Simulation summary

## YS2 (P21/c)
r²SCAN results
total spin moment: 0.00 μB per formula unit

## Al4CoEu2Ge2 (I4/mmm)
r²SCAN results
total spin moment: 0.00 μB per formula unit

## RbNaNi2F6 (P4mm)
r2SCAN+U results
total spin moment: 0.00 μB per formula unit

## LaHfNi10 (Pmmm)
r²SCAN results
total spin moment: 3.29 μB per formula unit